Task: estimate the r2SCAN+rVV10 result for YZnSn (P6₃/mmc, #194).
Answer: unit-cell volume 134.2 Å³, number of atoms in the cell 6 and volume per atom 22.37 Å³

Task: estimate the LAK result for Sr₂CdZnO₂Se₂ (P3m1, #156).
Answer: unit-cell volume 182.0 Å³ and number of formula units Z 1